Simulation summary

With r2SCAN meta-GGA, we obtain for ordered In₀.₅Ga₀.₅As₀.₂₅Sb₀.₂₅P₀.₅ (Pm) a cell volume of 204.9 Å³ and a number of atoms in the cell of 8.
With r²SCAN+rVV10, we obtain for HfTe₂ (P6₃mc) a volume of the unit cell (6 atoms) of 188.7 Å³.
With PBE+D3(BJ), we obtain for ordered WS₀.₇₅Se₁.₂₅ (P3m1) a unit cell volume of 226.1 Å³ and a number of atoms in the cell of 12.
Calculations on ordered SrZr₀.₅Ti₀.₅O₃ (P4/mmm) with DFT-LDA yield a unit cell volume (10 atoms) of 126.1 Å³.
With GFN1-xTB (tight binding), we obtain for ordered Sn₀.₂₅Si₀.₂₅Ge₀.₅ (I4̄2d) a unit cell volume (16 atoms) of 403.1 Å³.
Calculations on GdPd₂Al₃ (P6/mmm) with r2SCAN meta-GGA yield a cell volume V of 105.8 Å³, a number of formula units Z of 1 and a volume per atom of 17.63 Å³.
Calculations on Y₆Cu₅Ga (Cmmm) with r2SCAN meta-GGA yield a unit cell volume (24 atoms) of 507.6 Å³.
Calculations on NbC (P-6m2) with SCAN yield a unit-cell volume (Z = 1) of 23.49 Å³.
With HISS, we obtain for BaLaPd₂Sb₂ (P3̄m1) a unit cell volume of 166.3 Å³ and a number of atoms in the cell of 6.
With r2SCAN meta-GGA, we obtain for Y₂Pt₄Zn₃ (Cmce) a volume of the conventional unit cell of 631.4 Å³, a number of formula units Z of 4 and a volume per atom of 17.54 Å³.
With DFT (PBEsol), we obtain for InCu₂Sb (Pmmm) a unit cell volume (Z = 1) of 75.83 Å³.
With r²SCAN+SOC, we obtain for LiRhIn₂ (Fm3̄m) a unit cell volume (Z = 4) of 269.9 Å³ and a volume per atom of 16.87 Å³.
Calculations on CaLaCuTe₃ (P2₁/m) with HSE06 hybrid DFT yield a volume of the conventional unit cell of 383.9 Å³ and a number of atoms in the cell of 12.
With DFT-LDA, we obtain for NbPtSi (F4̄3m) a volume of the conventional unit cell of 206.8 Å³ and a number of formula units Z of 4.
With r2SCAN meta-GGA, we obtain for stannite Cu₂ZnGeTe₄ a unit-cell volume (16 atoms) of 435.2 Å³.
Calculations on Tl₂ZrCl₄Br₂ (C2/m) with PET-OMAD-S (machine-learned potential) yield a cell volume V of 525.2 Å³, a number of atoms in the cell of 18 and a volume per atom of 29.18 Å³.
With GFN1-xTB (tight binding), we obtain for ZrSi7C8 (R3m) a unit cell volume (hexagonal axes) of 574.0 Å³ and a number of formula units Z of 3.
With HISS, we obtain for Zr5W2 (R-3m) a cell volume (hexagonal axes) of 440.3 Å³ and a number of formula units Z of 3.
With MS-B86bl, we obtain for NbZn2Tl (P4/mmm) a cell volume V (Z = 1) of 68.88 Å³.
With DFT-LDA, we obtain for V₂Nb₂MoC₅ (R3̄m) a cell volume V (hexagonal axes) of 295.7 Å³, a number of atoms in the cell of 30 and a volume per atom of 9.857 Å³.
With vdW-DF2, we obtain for Ge (C2/m) a unit cell volume of 346.4 Å³ and a number of atoms in the cell of 12.
Calculations on HoFe₃B₂ (P6/mmm) with LDA+U (remark: doubtful: the cell isn't fully relaxed) yield a unit cell volume (Z = 1) of 62.20 Å³.
Calculations on NiAs-type IrSn with DFT (PBE) yield a conventional cell volume (4 atoms) of 79.26 Å³.
With r2SCAN meta-GGA, we obtain for Ca₂CuSi (Amm2) a conventional cell volume of 193.0 Å³ and a number of atoms in the cell of 8.